Calculated properties

## RbNdO2(0001) covered by t-HfO2(101)
r²SCAN+rVV10 with HSE06 band edges results
remark: 4f levels left out
VBO (film − the substrate): -5.11 eV
CBO (film − the substrate): -3.59 eV

## Gd2SCl4 (space group #15)
r²SCAN and HSE06 results
ε_s: 12.8

## rhombohedral lithium tantalate, vacancy-assisted diffusion of substitutional N on O sites, +1 charge state
HSE results
remark: this method missed its lab check
migration energy barrier E_m within the (0 0 1) plane: 1.84 eV

## Hf5MnZn4 (space group P4/mmm)
r²SCAN results
Drude plasma frequency: 2.5 eV
rms electron speed at E_F: 0.38 ×10⁶ m/s
total DOS at the Fermi level (both spins): 0.30 per eV per atom
electron–phonon coupling constant λ: 0.16
electron–phonon transport coupling constant λ_tr: 0.18
λ_tr-weighted median phonon energy: 14 meV

## Rb2RuCl2F4 (space group #12)
r²SCAN+rVV10 results
electron effective mass for density of states calculations: 13 m0
electron effective density of states (Nc) at 300 K: 1.2e+21 cm⁻³
energy offset of the next same-spin conduction band: 0.25 eV
effective hole mass: 9.7 m0
valence band DOS mass: 8.0 m0
N_v at 300 K: 5.7e+20 cm⁻³

## Hf2ZrCN2 (space group #156), uniaxial [11-20] strain of +3%
optB86b-vdW results
V/N: 12.2 Å^3/atom

## Fr2TeBr4Cl2 (space group I4/mmm)
r²SCAN+rVV10 results
ratio of bulk modulus to shear modulus: 1.79
longitudinal speed of sound: 2.25 km/s
transverse wave speed c_T: 1.27 km/s
average speed of sound: 1.41 km/s
Debye temperature (Θ_D): 128 K
minimum lattice thermal conductivity κ_min: 0.25 W/(m K)

## C12H12Br4CuN2 (space group P-1), at 2 GPa
N12 results
mean density of states in a window of roughly ±0.4 eV centred on E_F: 0.082 states/eV per atom

## Sc2FeCo3 (space group #166)
WC results
mean density of states in a window of roughly ±0.2 eV centred on E_F: 1.158 states/eV per atom
DOS spin polarization near E_F: -15.24 %
maximum local spin moment: 1.809 μB

## TlSO2Cl (space group P21)
r²SCAN+rVV10 shifted to the HSE06 gap results
n_∞: 1.92
ε_∞: 3.67
real refractive index (589 nm): 1.99
birefringence in the long-wavelength limit: 0.153
Δn at 589 nm: 0.185
Abbe number: 15

## rutile TiO2 (space group P42/mnm), interstitial P
r²SCAN with HSE06 band edges results
remark: further charges may be stable
E_ZPL (hole capture, initial charge +4): 3.16 eV
relaxation energy E_rel (hole capture, initial charge +4): 0.73 eV
average phonon energy ⟨ħω⟩ for hole trapping at a defect of charge +4: 86 meV
Huang–Rhys factor (lower bound) for hole capture in the +4 charge state: 8.4
crossing-point barrier for nonradiative multiphonon hole capture by the center in charge state +4: 2.05 eV
peak photon energy emitted if hole capture by the +4 charge state is radiative: 2.44 eV

## C18H12Fe2O7S (space group P-1)
r²SCAN+rVV10 results
V/N: 10.7 Å^3/atom

## Ag2FeAlO4 (space group #164)
r²SCAN+U results
E(VB) − E(VB−1) in the spin channel of the valence-band maximum: 0.00 eV

## ZnGaAsO (space group #29)
HSE results
bulk modulus K: 89 GPa

## Tl(0001) on Hf-ended SrHfO3(010) (orthorhombic perovskite structure)
r²SCAN+rVV10 results
remark: this method failed a lab check: a work of adhesion's change between two substrates
work of separation (WoS): 0.64 J/m^2
work of adhesion W_ad (at most 2γ_metal): 0.64 J/m^2
Young contact angle θ_Y: 69 deg

## AuAlSe2 (space group #84)
HSE results
computed direct band gap: 3.92 eV
computed SOC-corrected band gap: 3.31 eV
computed minimum direct band gap with spin-orbit coupling: 3.81 eV

## NaBO2 (space group Cc)
GW (G0W0 from r²SCAN) results
computed min. direct gap: 7.269 eV

## C16H9N3O2S2 (space group #4)
HSE results
computed electronic band gap: 2.16 eV

## YMgNi2In4 (space group #38)
r²SCAN results
unscreened plasma frequency: 4.22 eV
root mean square (RMS) electron velocity on the Fermi surface: 5.78 ×10⁵ m/s
electrical resistivity times electron MFP: 17.1 ×10⁻¹⁶ Ω m²
lowest free-carrier plasma energy: 3.61 eV
maximum Drude plasma frequency: 4.77 eV
resistivity–mean free path product along the best axis: 14.1 ×10⁻¹⁶ Ω m²

## MgNiSn (space group P4/nmm)
r²SCAN results
unscreened plasma frequency: 5.62 eV
root mean square (RMS) electron velocity on the Fermi surface: 6.32 ×10⁵ m/s
electrical resistivity times electron MFP: 10.2 ×10⁻¹⁶ Ω m²
lowest free-carrier plasma energy: 5.12 eV
maximum Drude plasma frequency: 5.86 eV
resistivity–mean free path product along the best axis: 9.27 ×10⁻¹⁶ Ω m²

## Ba2Hf3O8 (space group #12), Hf_i center
r²SCAN with HSE06 band edges results
remark: further charges may be stable
E_ZPL (hole capture, initial charge +3): 3.95 eV
relaxation energy E_rel (hole capture, initial charge +3): 0.91 eV
average phonon energy ⟨ħω⟩ for hole trapping at a defect of charge +3: 63 meV
Huang–Rhys factor (lower bound) for hole capture in the +3 charge state: 14.5
crossing-point barrier for nonradiative multiphonon hole capture by the center in charge state +3: 2.53 eV
peak photon energy emitted if hole capture by the +3 charge state is radiative: 3.04 eV

## Sr2FeAsO6 (space group #87), Co_Fe center, 1 in every 4 substituted
GGA-PBEsol results
remark: not the ground state; doubtful: the moment doesn't fit the electron count, so bands are partly filled on this k-mesh
computed electronic gap between occupied and empty levels: 0.000 eV

## Ni6IrZn (space group #123)
r²SCAN results
(ρλ)_max (worst transport axis): 11.6 ×10⁻¹⁶ Ω m²
current spin polarization: 49 %

## P63/mmc Mg(0001) on Im-3m Fe(110), fit 2
r²SCAN+rVV10 results
work of interfacial separation: 2.65 J/m^2
shortest interatomic distance across the interface: 2.59 angstrom
contact potential V_c: -1.15 eV